Calculated properties

We ran r²SCAN with HSE06 band edges on the Li_Zn defect in orthorhombic Mg2ZnSe2S (Cmc2_1) (remark: further charges may be stable) and found that its unpaired electron count at charge 0 is 1 and its unpaired electron count at charge -1 is 0.00.
When a (110)-oriented surface of tetragonal CaFe4Al8 (I4/mmm) is calculated with r2SCAN, the γ_surf is 1.7 J/m².